Within r²SCAN, Hf2ZrNiPd3As4 (No. 8) is found to have a unit cell volume of 426.1 Å³ and a number of formula units Z of 2.
Within GGA-PBEsol, MgHF (Pmn21) is found to have a unit cell volume (6 atoms) of 63.32 Å³ and a volume per atom of 10.55 Å³.
Gd3BiTi4O14 (No. 4) was studied in r2SCAN+U, where its unit-cell volume (Z = 2) equals 533.3 Å³.
KLiTa2O6 (No. 25) was studied in SevenNet-0 (machine-learned potential), where its unit cell volume equals 129.4 Å³ and its number of atoms in the cell equals 10.
LuRu (No. 221) was studied in r²SCAN, where its conventional cell volume (Z = 1) equals 36.34 Å³.
Nb3WMo4 (P4/mmm) was studied in rMS-RPBEl, where its volume of the unit cell (8 atoms) equals 130.8 Å³ and its volume per atom equals 16.36 Å³.
Within r²SCAN, Sr5Ru2N7 (No. 2) is found to have a volume of the unit cell (28 atoms) of 484.1 Å³.
ScCuSi (No. 189) was studied in SevenNet-0 (machine-learned potential), where its unit-cell volume equals 140.7 Å³ and its number of atoms in the cell equals 9.
Y2Fe2BC (Imma) was studied in GGA-PBEsol, where its cell volume V equals 359.2 Å³, its number of formula units Z equals 4 and its volume per atom equals 14.97 Å³.
Within GGA-PBEsol, Cd4S2SeTe (No. 6) is found to have a cell volume of 222.8 Å³ and a number of formula units Z of 1.
Within SevenNet-0 (machine-learned potential), IrPt2AgO6 (No. 146) is found to have a cell volume V (hexagonal axes) of 358.0 Å³ and a number of atoms in the cell of 30.
Sr2ZrTiO6 (No. 123) was studied in TPSS, where its unit cell volume equals 133.4 Å³ and its number of formula units Z equals 1.
Within vdW-DF-cx, MoTeSe (No. 160) is found to have a cell volume V (hexagonal axes, 9 atoms) of 199.9 Å³ and a volume per atom of 22.21 Å³.
Within r2SCAN+U, V2O3 (No. 61) is found to have a unit cell volume of 400.0 Å³ and a number of formula units Z of 8.
Within DFT-LDA, In3GaAlN5 (R3m) is found to have a unit cell volume (hexagonal axes, 30 atoms) of 398.9 Å³.
CdI2-type VCl2 was studied in rVV10, where its unit cell volume (3 atoms) equals 62.97 Å³.